We ran r2SCAN+rVV10 on K3RbTe6Th2 (C2/m) and found that its occupied Th 5f band centre relative to the VBM is -0.96 eV, its tellurium 5s occupation number per atom is 1.7, its occupied Te 5s band centre relative to the VBM is -9.84 eV, its tellurium 5p occupation number per atom is 4.8 and its occupied Te 5p band centre relative to the VBM is -1.39 eV.